Simulation summary

HSE06+SOC gives Y<sub>2</sub>LaN<sub>3</sub> (space group C2/m, No. 12) a Seebeck coefficient at zero doping and T = 600 K of -369 uV/K and a Seebeck coefficient at zero doping and T = 900 K of -263 uV/K.
PBEsol gives RhPdAs (space group P4/nmm) a bulk modulus K of 182 GPa.
HSE06 predicts that beta-elemental tin (space group I4<sub>1</sub>/amd, No. 141) (uniaxial [100] strain of -3.6%, laterally clamped) has a lowest zone-center optical phonon frequency (negative if imaginary) of 50.22 cm-1.
r2SCAN gives Ag<sub>2</sub>Rh<sub>2</sub>La<sub>5</sub> (space group Cmce, No. 64) an average Bader volume per La atom of 24.8 Å^3, an average Bader volume per Rh atom of 27.8 Å^3 and an average Bader volume per Ag atom of 34.7 Å^3.
r2SCAN predicts that the 119Sn Mössbauer spectrum of Ca8Rh2Sn (space group C2/m) has a Sn Mössbauer isomer shift with respect to CaSnO<sub>3</sub> or SnO<sub>2</sub> of 1.86 mm/s, a quadrupole splitting (QS) at the Sn site of -0.67 mm/s, a principal component of the electric field gradient at the tin site of 7.68 ×10²¹ V/m² and a quadrupole asymmetry parameter for tin of 0.59.
r2SCAN+rVV10 predicts that the (001) surface of Th3Sn2N2 (space group C2/m) has a work function of 4.18 eV.
HSE06 predicts that C<sub>12</sub>H<sub>6</sub>Br<sub>2</sub>Cu<sub>2</sub>FeN<sub>8</sub> (space group C2/c, No. 15) has a calculated bandgap of 2.32 eV.
r2SCAN+U predicts that RhCu<sub>6</sub>F<sub>12</sub> (space group R-3, No. 148) has an electron occupation of the 3d subshell per copper atom of 9.5, a band center ε_3d − E<sub>F</sub> of occupied Cu states of -2.90 eV, an electron occupation of the 4d subshell per rhodium atom of 7.1, a band center ε_4d − E<sub>F</sub> of occupied Rh states of -3.20 eV, an electron occupation of the 2p subshell per fluorine atom of 5.7 and a band center ε_2p − E<sub>F</sub> of occupied F states of -6.11 eV.
r2SCAN gives NbTaP<sub>2</sub> (space group Pmm2, No. 25) (-0.75% equibiaxial strain in (010)) a lowest zone-center optical phonon frequency (negative if imaginary) of 83.51 cm-1.
r2SCAN gives IrGaSrO<sub>5</sub> (space group C2/c, No. 15) a DOS effective mass m<sub>d</sub>* of the conduction band of 12 m_0, an electron effective density of states (Nc) at 300 K of 9.9e+20 cm⁻³, a separation between the lowest conduction band and the next one of the same spin of 0.00 eV, a hole effective mass of 2.2 m_0, a hole density-of-states effective mass of 8.4 m_0 and an effective density of states at the valence band edge at 300 K of 6.1e+20 cm⁻³.
r2SCAN predicts that Fe<sub>2</sub>TiHf (space group Cmcm, No. 63) has a mean atomic volume of 14.0 Å³ per atom.
PBEsol predicts that Lu<sub>4</sub>Sr<sub>3</sub>O<sub>9</sub> (space group R3, No. 146) has a ΔH<sub>f</sub> of -3.28 eV per atom.